optB88-vdW run on Zr3Si3N8 [R-3m] finished: cell volume (hexagonal axes) = 466.0 Å³, number of formula units Z = 3, volume per atom = 11.10 Å³
HSE06 hybrid DFT run on CsHSe [P21/m] finished: cell volume (6 atoms) = 210.6 Å³
optB86b-vdW run on inverse perovskite Sr3SnO finished: cell volume (5 atoms) = 134.5 Å³, volume per atom = 26.91 Å³
DFT (PBEsol) run on rock-salt CaO [Fm-3m] (remark: doubtful) finished: cell volume = 108.9 Å³, number of atoms in the cell = 8, volume per atom = 13.62 Å³